Simulation summary

LuLiO2 in I41/amd, no. 141 | MACE-MPA-0 (machine-learned potential) | unit cell volume 189.1 Å³ | number of formula units Z 4 | volume per atom 11.82 Å³
Si2GeO6 in C2, no. 5 | PBE | unit cell volume 245.3 Å³ | number of formula units Z 2 | volume per atom 13.63 Å³
SbBr4Cl in Cmcm, no. 63 | r2SCAN+D4 | unit cell volume 865.7 Å³ | number of atoms in the cell 24
yttrium monoaluminate (YAlO3) in Imma, no. 74 | MACE-MPA-0 (machine-learned potential) | unit cell volume (20 atoms) 208.4 Å³
InHf3H2 in Ama2, no. 40 | r2SCAN+rVV10 | unit cell volume (24 atoms) 363.6 Å³
Ga2CdZnCu2S6 in P1, no. 1 | PBEsol | unit cell volume 232.8 Å³ | number of atoms in the cell 12
Cu4PtCo3 in P2/m, no. 10 | r2SCAN | unit cell volume 95.78 Å³ | number of formula units Z 1
Ag2CoY8 in C2/m, no. 12 | r2SCAN | unit cell volume 590.3 Å³ | number of atoms in the cell 22
AlNi2Ta in Fm-3m, no. 225 | SevenNet-l3i5 (machine-learned potential) | unit cell volume 213.6 Å³ | number of formula units Z 4
hexagonal close-packed ruthenium metal | PBEsol | unit cell volume 26.64 Å³ | number of atoms in the cell 2
PtSi in P213 | rev-vdW-DF2 | unit cell volume (Z = 4) 121.7 Å³
BaPtO3 in Pm-3m | r2SCAN | unit cell volume 67.30 Å³ | number of formula units Z 1 | volume per atom 13.46 Å³